Simulation summary

thorium nickel iodide Th2Ni2I in P-6m2 by r²SCAN+rVV10 => surface area fraction of the dominant form on the equilibrium crystal shape 42 %, elongation of the equilibrium crystal habit 1